- Na2UMoO6 (sodium uranium molybdenum oxide) in No. 14: r2SCAN+U unsigned quadrupole coupling constant (QCC) of Mo 3.47 MHz, highest NQR transition frequency for Mo 1.03 MHz
- intermetallic La6CoRu in No. 148: DFT-r2SCAN unsigned quadrupole coupling constant (QCC) of Co 4.96 MHz, highest NQR transition frequency for Co 1.06 MHz, Vzz at the Ru nucleus 0.42 ×10²¹ V/m², electric field gradient asymmetry η at the ruthenium nucleus 0.00, unsigned quadrupole coupling constant (QCC) of Ru 4.65 MHz, highest NQR transition frequency for Ru 1.39 MHz
- Cs2MnRhH6 (cesium manganese rhodium hydride) in No. 164: DFT-r2SCAN unsigned quadrupole coupling constant (QCC) of Mn 82.8 MHz, highest NQR transition frequency for Mn 24.8 MHz, Vzz at the Rh nucleus 0.39 ×10²¹ V/m², electric field gradient asymmetry η at the rhodium nucleus 0.47, Vzz at the H nucleus 0.62 ×10²¹ V/m², electric field gradient asymmetry η at the hydrogen nucleus 0.62
- Ca2IrCuN (calcium iridium copper nitride) in No. 123: DFT-r2SCAN unsigned quadrupole coupling constant (QCC) of Cu 3.28 MHz, highest NQR transition frequency for Cu 1.64 MHz, Vzz at the N nucleus -3.33 ×10²¹ V/m², electric field gradient asymmetry η at the nitrogen nucleus 0.00, unsigned quadrupole coupling constant (QCC) of N 1.65 MHz, highest NQR transition frequency for N 1.24 MHz
- CrOF in Cmcm: r2SCAN+U+rVV10 unsigned quadrupole coupling constant (QCC) of O 1.21 MHz, highest NQR transition frequency for O 0.330 MHz, Vzz at the F nucleus -7.14 ×10²¹ V/m², electric field gradient asymmetry η at the fluorine nucleus 0.91
- intermetallic NbRhPdCu in No. 119: DFT-r2SCAN unsigned quadrupole coupling constant (QCC) of Cu 19.1 MHz, highest NQR transition frequency for Cu 9.56 MHz
- RbLiCd3O4 (rubidium lithium cadmium oxide) in No. 8: DFT-r2SCAN unsigned quadrupole coupling constant (QCC) of Li 0.124 MHz, highest NQR transition frequency for Li 0.071 MHz
- SrZn3As3 (strontium zinc arsenide) in No. 176: r2SCAN+rVV10 unsigned quadrupole coupling constant (QCC) of Zn 14.3 MHz, highest NQR transition frequency for Zn 4.24 MHz, Vzz at the As nucleus 7.12 ×10²¹ V/m², electric field gradient asymmetry η at the arsenic nucleus 0.11, unsigned quadrupole coupling constant (QCC) of As 53.5 MHz, highest NQR transition frequency for As 26.8 MHz
- intermetallic Ca2Zn6In in No. 164: DFT-r2SCAN unsigned quadrupole coupling constant (QCC) of Zn 5.57 MHz, highest NQR transition frequency for Zn 1.66 MHz, Vzz at the In nucleus 4.30 ×10²¹ V/m², electric field gradient asymmetry η at the indium nucleus 0.00, unsigned quadrupole coupling constant (QCC) of In 80.3 MHz, highest NQR transition frequency for In 13.4 MHz
- intermetallic SrScGa4 in No. 191: DFT-r2SCAN unsigned quadrupole coupling constant (QCC) of Sc 2.59 MHz, highest NQR transition frequency for Sc 0.554 MHz, Vzz at the Ga nucleus 2.55 ×10²¹ V/m², electric field gradient asymmetry η at the gallium nucleus 0.00, unsigned quadrupole coupling constant (QCC) of Ga 10.5 MHz, highest NQR transition frequency for Ga 5.27 MHz
- CaCuSi2 in Cmcm: DFT-r2SCAN unsigned quadrupole coupling constant (QCC) of Cu 13.0 MHz, highest NQR transition frequency for Cu 6.72 MHz
- BaBi2Te4 (barium bismuth telluride) in No. 63: r2SCAN+rVV10 unsigned quadrupole coupling constant (QCC) of Bi 137 MHz, highest NQR transition frequency for Bi 22.9 MHz
- K2NaUCl6 (potassium sodium uranium chloride) in No. 14: r2SCAN+U unsigned quadrupole coupling constant (QCC) of Na 0.277 MHz, highest NQR transition frequency for Na 0.146 MHz
- Rb2CrAgH6 in P-3m1: DFT-r2SCAN unsigned quadrupole coupling constant (QCC) of Cr 0.369 MHz, highest NQR transition frequency for Cr 0.185 MHz, Vzz at the Ag nucleus -13.3 ×10²¹ V/m², electric field gradient asymmetry η at the silver nucleus 0.00, Vzz at the H nucleus 0.55 ×10²¹ V/m², electric field gradient asymmetry η at the hydrogen nucleus 0.20
- Ti2CrSi6 (titanium chromium silicide) in No. 21: DFT-r2SCAN unsigned quadrupole coupling constant (QCC) of Cr 7.48 MHz, highest NQR transition frequency for Cr 3.74 MHz
- Ni2MnO2(BO3) in Pbam: r2SCAN+U unsigned quadrupole coupling constant (QCC) of B 2.70 MHz, highest NQR transition frequency for B 1.35 MHz
- BaGaPO in P3m1: DFT-r2SCAN unsigned quadrupole coupling constant (QCC) of O 4.41 MHz, highest NQR transition frequency for O 1.32 MHz
- InGa4Al in C2/m: DFT-r2SCAN unsigned quadrupole coupling constant (QCC) of Al 6.13 MHz, highest NQR transition frequency for Al 1.73 MHz
- InGaAl2S6 in C2/c: DFT-r2SCAN unsigned quadrupole coupling constant (QCC) of Ga 24.6 MHz, highest NQR transition frequency for Ga 12.7 MHz, Vzz at the Al nucleus -1.94 ×10²¹ V/m², electric field gradient asymmetry η at the aluminum nucleus 0.76, unsigned quadrupole coupling constant (QCC) of Al 6.89 MHz, highest NQR transition frequency for Al 1.90 MHz
- SbI3Br2Cl6 in P-1: r2SCAN+rVV10 unsigned quadrupole coupling constant (QCC) of Br 642 MHz, highest NQR transition frequency for Br 321 MHz
- Na3Mn2TiSe6 (sodium manganese titanium selenide) in No. 12: DFT-r2SCAN unsigned quadrupole coupling constant (QCC) of Ti 5.57 MHz, highest NQR transition frequency for Ti 1.19 MHz
- GdVO3 (gadolinium vanadium oxide) in No. 62: r2SCAN+U unsigned quadrupole coupling constant (QCC) of V 7.91 MHz, highest NQR transition frequency for V 1.69 MHz
- Hf2Ti3As2 in C2/m: DFT-r2SCAN unsigned quadrupole coupling constant (QCC) of As 40.6 MHz, highest NQR transition frequency for As 21.9 MHz
- Ba3In2MoO9 (barium indium molybdenum oxide) in No. 164: DFT-r2SCAN unsigned quadrupole coupling constant (QCC) of Mo 1.10 MHz, highest NQR transition frequency for Mo 0.329 MHz